LaMgPd2Al (P4/nmm); r2SCAN, harmonic; first phonon band gap edge ratio from r2SCAN (upper/lower, 1 when there is no gap) 1.15; vibrational zero-point energy at the r²SCAN level 28.5 meV atom⁻¹; r2SCAN vibrational entropy at 298 K 188.0 J/(mol K)
TaHS2 (R3m); r2SCAN+rVV10, harmonic; first phonon band gap edge ratio from r2SCAN (upper/lower, 1 when there is no gap) 1.25; vibrational zero-point energy at the r²SCAN level 94.7 meV atom⁻¹; r2SCAN vibrational entropy at 298 K 73.2 J/(mol K)
Be4GeTe5 (P3m1); r2SCAN+rVV10, harmonic; first phonon band gap edge ratio from r2SCAN (upper/lower, 1 when there is no gap) 1.85; vibrational zero-point energy at the r²SCAN level 45.1 meV atom⁻¹; r2SCAN vibrational entropy at 298 K 302 J/(mol K)
Ba3Hf2O7 (I4/mmm); r2SCAN, harmonic; first phonon band gap edge ratio from r2SCAN (upper/lower, 1 when there is no gap) 1.03; vibrational zero-point energy at the r²SCAN level 49.1 meV atom⁻¹; r2SCAN vibrational entropy at 298 K 324 J/(mol K)